Simulation summary

V$_2$ZrGe$_2$ (P4/mbm); PET-OMat-S (machine-learned potential); unit cell volume 160.0 Å³; number of formula units Z 2
Ni$_3$PtFe (I4mm); PET-OMat-S (machine-learned potential); unit cell volume (10 atoms) 120.9 Å³
CoZr$_2$Hf (Cmc2$_1$); HSE12s; unit cell volume (Z = 4) 318.2 Å³
IrC4N2H4Br2 (Cmmm); SCAN+rVV10; unit cell volume (26 atoms) 315.7 Å³
BiZrHf (I4mm); r²SCAN; unit cell volume (6 atoms) 139.3 Å³; volume per atom 23.21 Å³
Mo$_3$Ca$_2$As$_3$ (P$\bar{6}$m2); r²SCAN; unit cell volume 335.4 Å³; number of formula units Z 2; volume per atom 20.96 Å³
VRb$_2$PoSe$_2$ (C2/m); r2SCAN+rVV10; unit cell volume 859.4 Å³; number of formula units Z 4
W; GGA-PBE; unit cell volume 32.30 Å³; number of atoms in the cell 2